We ran NEVPT2 on La2ZnO4 (Cmce, no. 64) and found that its Ni²⁺ ³T_2 absorption band energy is 1.272 eV, its Ni²⁺ ³T_1(F) absorption band energy is 2.21 eV and its Ni²⁺ ³A_2 → ³T_1(P) transition energy is 3.80 eV.